Q: What does SevenNet-l3i5+D3(BJ) (machine-learned potential) give for K₃Cl₂I (P-6m2)?
A: The unit cell volume is 209.6 Å³ and the number of atoms in the cell is 6.